First-principles data

strained cells' stresses (r2SCAN) run on InSbTeSe2 (R3m, #160), temperature: 900, bands: hse06, carriers: holes, doping: 19 finished: input longitudinal modulus for the AMSET calculation = 40 GPa